Q: What does r2SCAN+rVV10 give for BaPb2GeCl8 in P2/m?
A: The energy above the convex hull is 87 meV per atom, the E_coh is 3.56 eV/atom, the theoretical density is 4.49 g/cm3 and the formation enthalpy with spin-orbit coupling is -1.587 eV/atom.

Q: What does r2SCAN+rVV10 give for neutral V(O) in orthorhombic CuGeO3 (site 4j at 0.08 0.5 0.22, O-rich)?
A: The energy of formation with atoms fixed at their unrelaxed positions is 4.09 eV and the Δμ_tot is 0.0 Bohr magnetons.

Task: estimate the r2SCAN+rVV10 result for Cs2HfSeS2 in Cmcm.
Answer: mh* along c 0.48 mₑ, hole effective mass along the b axis 0.94 mₑ and a-axis hole effective mass 23 mₑ

Q: What does r2SCAN+rVV10 give for Cr2RuS5 (chromium ruthenium sulfide) in P-1?
A: The V/N is 16.0 Å3/atom.

Q: What does DFT (r2SCAN) give for B20 PtAl in P213?
A: The L* (CIELAB colour) is 75, the a* value is 2, the b* (CIELAB color) is -1 and the colour coordinate C* (CIELAB) is 2.

Q: What does PET-MAD-S 1.6 (machine-learned potential) give for the Mg-Cu-Zn compound Mg3CuZn2 in P4/mmm (remark: doubtful: it relaxed to a cell whose proportions differ from the given one's by over 8%)?
A: The shear modulus (VRH average) is 31.77 GPa, the aggregate Young's modulus Y (VRH) is 81.33 GPa, the elastic stiffness coefficient c11 is 77.21 GPa, the elastic stiffness coefficient c12 is 54.90 GPa, the elastic stiffness coefficient c13 is 53.76 GPa and the elastic stiffness coefficient c33 is 75.74 GPa.

Q: What does DFT (PBEsol) give for InGaAl3N5 in R3m (-1.5% biaxial strain in the (0001) plane)?
A: The minimum optical phonon frequency ω_min at the Γ point (imaginary modes negative) is 72.77 cm-1, the lattice thermal conductivity at 300 K, averaged over x, y and z is 84.85 W m⁻¹ K⁻¹, the basal-plane (⊥ c) lattice thermal conductivity at T = 300 K is 111.7 W m⁻¹ K⁻¹ and the Tr(κL)/3 at 300 K with zero isotopic mass variance is 87.43 W m⁻¹ K⁻¹.

Q: What does r2SCAN+SOC give for TiVSn4 in I4/mcm?
A: The orbital magnetic moment of vanadium with spins along c is -0.030 Bohr magnetons, the m_orb(Ti) for M ∥ a is -0.024 Bohr magnetons and the m_orb(V) for M ∥ a is -0.026 Bohr magnetons.

Q: What does DFT (r2SCAN) give for a (103) slab of Y2ScN3 (yttrium scandium nitride) in Immm (Y2ScN3 termination above Y2ScN3, from the bulk band edges)?
A: The surface EA is 2.91 eV.

Task: estimate the DFT (r2SCAN) result for the Pd-Pt compound Pd3Pt5 in P4/mmm.
Answer: average Bader charge of Pd 0.14 e and average Bader charge of Pt -0.08 e

Q: What does DFT (r2SCAN) give for Sr3CuIrO6 (strontium copper iridium oxide) in C2/c (at 300 K)?
A: The lattice thermal conductivity along the a axis is 5.2 W m⁻¹ K⁻¹, the κL along b is 3.7 W m⁻¹ K⁻¹ and the κL,c is 5.3 W m⁻¹ K⁻¹.

Task: estimate the hybrid DFT (HSE06) result for Zr2CuAs2 (zirconium copper arsenide) in P63/mmc (remark: without LO-TO splitting).
Answer: highest-frequency Γ mode without LO–TO splitting 289 cm-1

Q: What does hybrid DFT (HSE06) give for La2YBiTe2 in Imm2 (-2.4% uniaxial strain along [001])?
A: The N(E) within ~0.2 eV of EF is 0.451 states/eV per atom, the strain energy Es is 3.124 meV per atom and the uniaxial stress σ (positive in tension) is -1.292 GPa.

Q: What does hybrid DFT (HSE06) give for the Hf-W-Ag compound Hf2WAg in P4/mmm?
A: The formation energy per atom is 0.04 eV/atom.

Task: estimate the DFT (r2SCAN) result for the Ca-Pd-In compound Ca2PdIn3 in P63/mmc.
Answer: shear elastic modulus 35.2 GPa, elastic modulus 88.4 GPa, Poisson ratio (ν) 0.25, theoretical density 6.16 g/cm3, bulk modulus (K) 59.7 GPa and Ranganathan–Ostoja-Starzewski anisotropy index 0.10

Q: What does DFT (r2SCAN) give for CaYPdAu in Amm2?
A: The shear elastic modulus is 25.4 GPa, the elastic modulus is 68.2 GPa, the Poisson ratio (ν) is 0.34, the theoretical density is 7.63 g/cm3, the bulk modulus (K) is 70.4 GPa and the Ranganathan–Ostoja-Starzewski anisotropy index is 0.39.